Simulation summary

* LaGaSn (space group Cmcm, No. 63): r2SCAN+rVV10 unit cell volume 338.0 Å³, number of formula units Z 4
* Ir2PtZn8 (space group Cmmm, No. 65): r²SCAN cell volume 327.4 Å³, number of formula units Z 2
* Cs2Ge2I3Br3 (space group R3m): r2SCAN+rVV10 volume of the unit cell (hexagonal axes, 30 atoms) 1163 Å³, volume per atom 38.77 Å³
* GePbCSn (space group P3m1): rev-vdW-DF2 conventional cell volume (4 atoms) 96.16 Å³, volume per atom 24.04 Å³
* In4AlAs5 (space group R3m): PET-MAD-S 1.6+D3(BJ) (machine-learned potential) cell volume (hexagonal axes, 30 atoms) 805.6 Å³, volume per atom 26.85 Å³
* Sr2Bi2O7 (space group Imma, No. 74): MACE-MPA-0 (machine-learned potential) unit cell volume (Z = 4) 694.9 Å³, volume per atom 15.79 Å³
* Tb2SeS2 (space group Pnma, No. 62): HSEsol cell volume V 436.6 Å³, number of atoms in the cell 20
* WMoPt4 (space group P4/mmm, No. 123): r2SCAN-L unit-cell volume 93.67 Å³, number of formula units Z 1, volume per atom 15.61 Å³
* Ga2Al2Sb3As (space group Pmm2, No. 25): r²SCAN unit cell volume (8 atoms) 220.0 Å³, volume per atom 27.50 Å³
* wulfenite (PbMoO4) (space group I41/a): r²SCAN unit-cell volume (Z = 4) 359.0 Å³
* Cd5SSe3Te (space group Imm2, No. 44): PET-OMat-S (machine-learned potential) volume of the unit cell 606.4 Å³, number of formula units Z 2
* Mg4CuPdGe2 (space group P-6m2): PBEsol cell volume (Z = 1) 140.5 Å³